compound	space group	theory	result
CaScTaAu2	I-4m2	OFR2	unit-cell volume 224.7 Å³; number of atoms in the cell 10
PtAu	P6_3/mmc	MACE-MPA-0 (machine-learned potential)	unit-cell volume 66.98 Å³; number of atoms in the cell 4; volume per atom 16.75 Å³
cubic BAs	F-43m	optB88-vdW	unit-cell volume (8 atoms) 115.0 Å³; volume per atom 14.38 Å³
hexagonal Gd2O2S	-	CHGNet 0.3.0 (machine-learned potential)	unit-cell volume (5 atoms) 86.96 Å³; volume per atom 17.39 Å³
Ca5CrSe6	C2/m	PBEsol	unit-cell volume (24 atoms) 579.0 Å³; volume per atom 24.12 Å³
SrHg2As2	P-3m1	PBEsol	unit-cell volume 127.4 Å³; number of atoms in the cell 5
BeZnS2	P3m1	PBEsol	unit-cell volume 66.60 Å³; number of atoms in the cell 4; volume per atom 16.65 Å³
In2GaS4	P3m1	LDA	unit-cell volume (Z = 1) 160.0 Å³; volume per atom 22.86 Å³